DFT results

Within r²SCAN, Mg<sub>2</sub>ZrRh (space group I4/mmm) is found to have a bare conduction-electron plasma energy E<sub>p</sub> of 3.71 eV, a lowest plasmon energy of 12.90 eV, a −Re(ε)/Im(ε) at a wavelength of 633 nm of 0.18, an α<sub>s</sub> (opaque sample) of 40 %, a daylight transmittance of a 10 nm film of 28 % and a hyperbolic window width of 0.00 eV.

Within r²SCAN, the (110) surface plane of Heusler ScPt<sub>2</sub>In (ScPt<sub>2</sub>In-terminated, with ScPt<sub>2</sub>In beneath) is found to have a work function Φ of 4.16 eV.

SrGa<sub>2</sub>Sb<sub>2</sub> (space group R-3m) was studied in r²SCAN+rVV10, where its magnitude of the Ga quadrupole coupling constant equals 23.3 MHz, its highest nuclear quadrupole resonance frequency of gallium equals 11.6 MHz, its V<sub>zz</sub>(Sb) equals -13.7 ×10²¹ V/m², its asymmetry parameter of the electric field gradient at Sb equals 0.00, its magnitude of the Sb quadrupole coupling constant equals 179 MHz and its highest nuclear quadrupole resonance frequency of antimony equals 53.8 MHz.

MoO3 (space group Pc) was studied in r²SCAN+rVV10 (remark: without LO-TO splitting), where its ω<sub>max</sub>(Γ) equals 1022 cm-1. As measured, MoO3 (Pnma) has a highest zone-centre phonon of 996 cm⁻¹ (298 K, b_u Mo-O1 stretch, infrared spectroscopy).

Ag<sub>2</sub>AlAsS<sub>4</sub> (space group P1) was studied in r²SCAN (remark: signs depend on the cell's orientation), where its piezoelectric modulus e<sub>11</sub> equals 0.44 C/m2, its piezoelectric modulus e<sub>12</sub> equals 0.42 C/m2, its piezoelectric modulus e<sub>13</sub> equals 0.23 C/m2, its piezoelectric modulus e<sub>14</sub> equals 0.11 C/m2, its piezoelectric modulus e<sub>15</sub> equals -0.03 C/m2 and its piezoelectric modulus e<sub>16</sub> equals 0.07 C/m2.

MgHfPdZn (space group F-43m) was studied in r²SCAN, where its dip position in the reflection spectrum equals 420 nm and its minimum reflectance of the dip equals 36 %.

Al<sub>3</sub>SbSe<sub>2</sub> (space group Immm) (at 0.5 GPa) was studied in HSE, where its frequency of the lowest Γ-point optical mode (negative values denote imaginary frequencies) equals -58.38 cm-1.

Within r²SCAN, an isolated Si impurity in Er<sub>2</sub>Ni<sub>2</sub>Al (space group Immm) (remark: it replaces Al; with a chemical potential of -1.07 eV for the replaced atom) is found to have an E<sub>sol</sub> relative to the pure solute element of -1.62 eV.